Calculated properties

r2SCAN+rVV10 with HSE06 band edges predicts that Al-site Mg in chalcopyrite CuAlTe2 (Δμ at the growth limit of lowest defect ΔH_f) has a formation energy with Fermi level in mid gap of -0.25 eV.
r2SCAN+rVV10 with HSE06 band edges predicts that Zn vacancy in CsErZnSe3 [Cmcm] (in the growth that favours it most) has a formation energy with Fermi level in mid gap of -0.06 eV.
r2SCAN with HSE06 band edges gives a vacant Si site in cubic perovskite SrSiO3 (Δμ at the growth limit of lowest defect ΔH_f) a formation energy with Fermi level in mid gap of 1.10 eV.
r2SCAN with HSE06 band edges predicts that Ta-site Er in B-Ta2O5 (Δμ at the growth limit of lowest defect ΔH_f) (remark: further charges may be stable) has a formation energy with Fermi level in mid gap of 1.90 eV.
r2SCAN with HSE06 band edges predicts that a vacant O site in ZnInGaO4 [Cmcm, orthorhombic] (Wyckoff position 8g (0.24, 0.51, 0.25), chemical potential limit giving the lowest defect formation energy) has a formation energy with Fermi level in mid gap of 0.22 eV.
r2SCAN+rVV10 with HSE06 band edges predicts that a vacant As site in BaAsSe3 [P2_1/c, monoclinic] (Δμ at the growth limit of lowest defect ΔH_f) (remark: further charges may be stable) has a formation energy with Fermi level in mid gap of 1.08 eV.
r2SCAN+rVV10 with HSE06 band edges gives a vacant Hg site in Ag2HgGeTe2S2 [C2, monoclinic] (Δμ at the growth limit of lowest defect ΔH_f) a formation energy with Fermi level in mid gap of 0.94 eV.
r2SCAN+rVV10 with HSE06 band edges predicts that the O self-interstitial in Pd(IO3)2 [Pbca, orthorhombic] (Δμ from equilibrium with the host's decomposition products) has a formation energy with Fermi level in mid gap of 1.79 eV.